Computed values

cubic perovskite CsCdF3 in Pm-3m was studied in r2SCAN, where its energy above hull equals 0.0 meV/atom, its cohesive energy equals 3.61 eV/atom and its density equals 5.60 g/cm³. In the lab, it shows a density of 5.639 g/cm³ (perovskite (cubic), 298 K, X-ray).